Computed values

According to PBEsol+DMFT at 600 K with U = 3.9 eV and a fixed double counting, paramagnetic, monoclinic V5RbSe8 (space group C2/m) (u: 3.9, double counting: fixed, bands: pbesol, kelvin: 600) has a paramagnet's gap by DMFT of 0.0 eV, a paramagnet's largest lasting local moment along one axis by DMFT of 1.77 μB and a largest instantaneous local moment along one axis by DMFT of 2.373 μB.